First-principles data

| crystal | space group | case | method | result |
|---|---|---|---|---|
| Ga<sub>2</sub>GeS | R-3m, No. 166 | - | HSE | DOS near E<sub>F</sub> (about ±0.2 eV) 0.343 states/eV per atom; average v<sub>F</sub> 10.09 10⁵ m/s |
| TaTiPtSe6 | Cm | at 2 GPa | HSE | DOS near E<sub>F</sub> (about ±0.2 eV) 0.283 states/eV per atom |
| Ti4AuAsC2 | P-6m2 | - | GGA-PBEsol | DOS near E<sub>F</sub> (about ±0.2 eV) 0.694 states/eV per atom |
| Ni<sub>3</sub>IrV<sub>4</sub> | R-3m, No. 166 | at a pressure of 4.5 GPa | GGA-PBEsol | DOS near E<sub>F</sub> (about ±0.2 eV) 1.173 states/eV per atom; spin polarization around the Fermi energy -16.52 %; largest on-site spin moment 0.393 μB |
| Sr5Ga2 | C2/c | (100) surface, 9.0 Å film | GGA-PBEsol | DOS near E<sub>F</sub> (about ±0.2 eV) 1.124 states/eV per atom |
| D1a Ni<sub>4</sub>Mo | - | biaxially strained by -1.5% in the (001) plane | HISS | DOS near E<sub>F</sub> (about ±0.2 eV) 0.572 states/eV per atom; strain energy per atom 4.237 meV per atom; average in-plane stress (tensile positive) -4.202 GPa |
| SnHg<sub>2</sub>S<sub>2</sub>Te | I4/mmm, No. 139 | at a pressure of 1.5 GPa | r²SCAN | DOS near E<sub>F</sub> (about ±0.2 eV) 0.257 states/eV per atom |
| Ag<sub>2</sub>Cu<sub>3</sub>Ru<sub>4</sub> | Imm2, No. 44 | - | r²SCAN | DOS near E<sub>F</sub> (about ±0.2 eV) 0.879 states/eV per atom |
| Zr2TiSe3Te3 | P3m1 | at 1.5 GPa | r²SCAN+D3(BJ) | DOS near E<sub>F</sub> (about ±0.2 eV) 0.255 states/eV per atom |
| Cd2HgS3 | I4/mmm | - | v2-sregTM | DOS near E<sub>F</sub> (about ±0.2 eV) 0.156 states/eV per atom |
| Fe3CoNi2 | C2/m | on the lattice of Fe3CoPd2 | GGA-PBEsol | DOS near E<sub>F</sub> (about ±0.2 eV) 1.038 states/eV per atom; spin polarization around the Fermi energy -67.69 %; isotropic shear modulus μ (Hill approximation) 47.09 GPa; VRH-averaged elastic modulus E 122.5 GPa; largest on-site spin moment 2.788 μB; Poisson's ratio (Hill) 0.301 |
| TiSTe | R-3m | - | vdW-DF-cx | DOS near E<sub>F</sub> (about ±0.2 eV) 0.422 states/eV per atom |
| Ni<sub>3</sub>Co<sub>3</sub>PtMn | Amm2, No. 38 | - | rMS-RPBEl | DOS near E<sub>F</sub> (about ±0.2 eV) 0.810 states/eV per atom; spin polarization around the Fermi energy -41.13 %; largest on-site spin moment 3.396 μB |
| CSi<sub>3</sub> | Pmn2<sub>1</sub>, No. 31 | - | GGA-PBEsol | DOS near E<sub>F</sub> (about ±0.2 eV) 0.110 states/eV per atom |
| Au<sub>2</sub>Ge | Fm-3m, No. 225 | - | GGA-PBEsol | DOS near E<sub>F</sub> (about ±0.2 eV) 0.392 states/eV per atom; average v<sub>F</sub> 10.36 10⁵ m/s; isotropic shear modulus μ (Hill approximation) 13.87 GPa; VRH-averaged elastic modulus E 39.99 GPa; second-order elastic constant C<sub>11</sub> 127.2 GPa; second-order elastic constant C<sub>12</sub> 106.7 GPa |
| ZnNb<sub>4</sub>Si(101) surface | P4/mcc, No. 124 | thickness t = 3.9 Å | r²SCAN+SOC | DOS near E<sub>F</sub> (about ±0.2 eV) 0.677 states/eV per atom |
| VO<sub>2</sub>(100) surface | P-1, No. 2 | thickness t = 13.8 Å | GGA-PBEsol | DOS near E<sub>F</sub> (about ±0.2 eV) 0.377 states/eV per atom; spin polarization around the Fermi energy 99.31 %; largest on-site spin moment 1.205 μB |
| Bi<sub>2</sub>ScLi<sub>3</sub> | P-3m1, No. 164 | constrained to the Li<sub>3</sub>YBi<sub>2</sub> lattice | GGA-PBEsol | DOS near E<sub>F</sub> (about ±0.2 eV) 0.161 states/eV per atom |
| A15 IrV<sub>3</sub> | - | biaxially strained by +3.6% in the (111) plane | r²SCAN+D3(BJ) | DOS near E<sub>F</sub> (about ±0.2 eV) 0.588 states/eV per atom; strain energy per atom 43.15 meV per atom; average in-plane stress (tensile positive) 13.72 GPa |
| CuMg<sub>4</sub>Se<sub>5</sub> | Immm, No. 71 | - | MGGAC | DOS near E<sub>F</sub> (about ±0.2 eV) 0.336 states/eV per atom |
| Ta<sub>3</sub>Ti | P4/nmm, No. 129 | - | r²SCAN | DOS near E<sub>F</sub> (about ±0.2 eV) 1.554 states/eV per atom |
| InZnY<sub>2</sub> | P4/mmm, No. 123 | +2.4% uniaxial deformation along [001], cell otherwise fixed | GGA-PBEsol | DOS near E<sub>F</sub> (about ±0.2 eV) 0.754 states/eV per atom; average v<sub>F</sub> 3.149 10⁵ m/s; strain energy per atom 3.708 meV per atom; uniaxial tensile stress (negative in compression) 2.028 GPa |
| ZrHf<sub>4</sub>C<sub>2</sub>N<sub>3</sub> | I4mm, No. 107 | - | HISS | DOS near E<sub>F</sub> (about ±0.2 eV) 0.194 states/eV per atom |
| Zn3PbTe4 | Pm-3m | - | vdW-DF2 | DOS near E<sub>F</sub> (about ±0.2 eV) 0.419 states/eV per atom |